DFT results

[r2SCAN+rVV10] Zn3PI2Br [Pm]: electron effective mass for density of states calculations = 0.23 m_e, effective density of states in the conduction band at 300 K = 2.7e+18 cm^-3, gap to the next-higher conduction band = 0.85 eV, effective mass of holes = 0.56 m_e, mdh* = 1.3 m_e, effective DOS Nv (T = 300 K) = 3.5e+19 cm^-3
[r2SCAN meta-GGA] La4Ti3O8S4 [C2]: electron effective mass for density of states calculations = 3.6 m_e, effective density of states in the conduction band at 300 K = 1.7e+20 cm^-3, gap to the next-higher conduction band = 0.45 eV, effective mass of holes = 3.0 m_e, mdh* = 3.1 m_e, effective DOS Nv (T = 300 K) = 1.4e+20 cm^-3
[r2SCAN+U] BaNi2F8 (barium nickel fluoride) [C2]: electron effective mass for density of states calculations = 5.4 m_e, effective density of states in the conduction band at 300 K = 3.2e+20 cm^-3, gap to the next-higher conduction band in the same spin channel = 0.23 eV, separation between Ec↑ and Ec↓ = 1.45 eV, effective mass of holes = 3.1 m_e, mdh* = 2.1 m_e
[r2SCAN meta-GGA] SmZnPO [R-3m]: electron effective mass for density of states calculations = 2.7 m_e, effective density of states in the conduction band at 300 K = 1.1e+20 cm^-3, gap to the next-higher conduction band = 0.88 eV, effective mass of holes = 0.48 m_e, mdh* = 1.3 m_e, effective DOS Nv (T = 300 K) = 3.6e+19 cm^-3
[r2SCAN meta-GGA] Nd2MgSnO6 (neodymium magnesium tin oxide) [P21/c]: electron effective mass for density of states calculations = 0.50 m_e, effective density of states in the conduction band at 300 K = 8.8e+18 cm^-3, gap to the next-higher conduction band = 0.93 eV, effective mass of holes = 5.7 m_e, mdh* = 9.4 m_e, effective DOS Nv (T = 300 K) = 7.3e+20 cm^-3
[r2SCAN meta-GGA] AuScO2 (gold scandium oxide) [P63/mmc]: electron effective mass for density of states calculations = 1.1 m_e, effective density of states in the conduction band at 300 K = 2.9e+19 cm^-3, gap to the next-higher conduction band = 0.82 eV, effective mass of holes = 0.71 m_e, mdh* = 3.4 m_e, effective DOS Nv (T = 300 K) = 1.6e+20 cm^-3
[r2SCAN meta-GGA] farringtonite Mg3(PO4)2: electron effective mass for density of states calculations = 0.51 m_e, effective density of states in the conduction band at 300 K = 9.1e+18 cm^-3, gap to the next-higher conduction band = 2.14 eV, effective mass of holes = 6.8 m_e, mdh* = 13 m_e, effective DOS Nv (T = 300 K) = 1.1e+21 cm^-3
[r2SCAN+rVV10] C6H13NO4 [P2/c]: electron effective mass for density of states calculations = 2.8 m_e, effective density of states in the conduction band at 300 K = 1.2e+20 cm^-3, gap to the next-higher conduction band = 0.00 eV, effective mass of holes = 4.0 m_e, mdh* = 6.3 m_e, effective DOS Nv (T = 300 K) = 3.9e+20 cm^-3
[r2SCAN+rVV10] CsCuInBr6 (cesium copper indium bromide) [P1]: electron effective mass for density of states calculations = 13 m_e, effective density of states in the conduction band at 300 K = 1.2e+21 cm^-3, gap to the next-higher conduction band in the same spin channel = 1.90 eV, effective mass of holes = 7.9 m_e, mdh* = 11 m_e, effective DOS Nv (T = 300 K) = 9.4e+20 cm^-3
[r2SCAN+rVV10] Rb4KH5 (rubidium potassium hydride) [Immm]: electron effective mass for density of states calculations = 1.1 m_e, effective density of states in the conduction band at 300 K = 2.9e+19 cm^-3, gap to the next-higher conduction band = 0.12 eV, effective mass of holes = 1.4 m_e, mdh* = 3.6 m_e, effective DOS Nv (T = 300 K) = 1.7e+20 cm^-3
[r2SCAN+U] Sr2BiFeO6 [Fm-3m]: electron effective mass for density of states calculations = 0.29 m_e, effective density of states in the conduction band at 300 K = 3.9e+18 cm^-3, gap to the next-higher conduction band in the same spin channel = 1.26 eV, effective mass of holes = 0.66 m_e, mdh* = 1.8 m_e, effective DOS Nv (T = 300 K) = 5.9e+19 cm^-3
[r2SCAN meta-GGA] Li3Nd2HoS6 (lithium neodymium holmium sulfide) [C2/m]: electron effective mass for density of states calculations = 1.2 m_e, effective density of states in the conduction band at 300 K = 3.2e+19 cm^-3, gap to the next-higher conduction band = 0.52 eV, effective mass of holes = 0.97 m_e, mdh* = 2.2 m_e, effective DOS Nv (T = 300 K) = 8.3e+19 cm^-3
[r2SCAN+U] ErCrO4 (erbium chromium oxide) [I41/a]: electron effective mass for density of states calculations = 2.4 m_e, effective density of states in the conduction band at 300 K = 9.6e+19 cm^-3, gap to the next-higher conduction band in the same spin channel = 0.98 eV, effective mass of holes = 5.2 m_e, mdh* = 12 m_e, effective DOS Nv (T = 300 K) = 1.1e+21 cm^-3
[r2SCAN+rVV10] La3N2Cl3 [Cmcm]: electron effective mass for density of states calculations = 1.2 m_e, effective density of states in the conduction band at 300 K = 3.2e+19 cm^-3, gap to the next-higher conduction band = 0.00 eV, effective mass of holes = 2.7 m_e, mdh* = 7.4 m_e, effective DOS Nv (T = 300 K) = 5e+20 cm^-3
[r2SCAN meta-GGA] CsSn [P-43n]: electron effective mass for density of states calculations = 4.5 m_e, effective density of states in the conduction band at 300 K = 2.4e+20 cm^-3, gap to the next-higher conduction band = 0.00 eV, effective mass of holes = 4.0 m_e, mdh* = 8.1 m_e, effective DOS Nv (T = 300 K) = 5.8e+20 cm^-3
[r2SCAN meta-GGA] V4Rh5Sb5 (vanadium rhodium antimonide) [I-4]: electron effective mass for density of states calculations = 2.2 m_e, effective density of states in the conduction band at 300 K = 8e+19 cm^-3, gap to the next-higher conduction band = 0.23 eV, effective mass of holes = 1.9 m_e, mdh* = 4.7 m_e, effective DOS Nv (T = 300 K) = 2.5e+20 cm^-3